HSE06 predicts that Na2TaNbTe4 (P-6m2) has a calculated band gap of 0.75 eV. r2SCAN50 predicts that AuAgCs₂Te₂ (P-6m2) ([0001] axis strained uniaxially by -1%) has a calculated band gap of 2.66 eV. HSE06 predicts that C₃₀H₂₈B₂N₂O₄ (P-1) has a calculated band gap of 3.35 eV. r²SCAN predicts that Al₅Sr₄ (P6₃/mmc) has a calculated band gap of 0.00 eV.